First-principles data

* rhombohedral Bi₂GeTe₄ (#166): r2SCAN+D4 formation enthalpy -0.2 eV/atom; vs experiment: formation enthalpy -114 kJ/mol, or -0.169 eV/atom
* trigonal K₃As₂Br₆Cl₃ (#164): r2SCAN+rVV10 formation enthalpy -1.3 eV/atom
* Cs3K2RbS6 (Imm2): optB88-vdW (remark: doubtful: it includes the strain energy of another functional's geometry) formation enthalpy -1.1 eV/atom
* tetragonal Sc₃Zr (#123): rSCAN formation enthalpy 0.0 eV/atom
* tetragonal zinc indium telluride (ZnIn₂Te₄) (#82): HSEsol formation enthalpy -0.5 eV/atom
* trigonal VMo₂Si₂C₅ (#156): r²SCAN formation enthalpy 0.1 eV/atom
* monoclinic Rb₂Pb₂STe₂ (#12): DFT-LDA (remark: doubtful: it includes the strain energy of another functional's geometry) formation enthalpy -0.6 eV/atom
* cubic Mn₂CoIn (#216): PET-OMat-S (machine-learned potential) (remark: not the ground state) formation enthalpy 0.1 eV/atom
* monoclinic TiSnS₄ (#10): r2SCAN+rVV10 formation enthalpy -0.9 eV/atom
* orthorhombic Pb₃GeSn₂S₂Se₄ (#38): SevenNet-0 (machine-learned potential) formation enthalpy -0.5 eV/atom
* orthorhombic WMn₃B₄ (#36): r²SCAN formation enthalpy -0.4 eV/atom
* trigonal Ga₂B₄As₃Sb₃ (#156): PET-OMat-S (machine-learned potential) formation enthalpy 0.2 eV/atom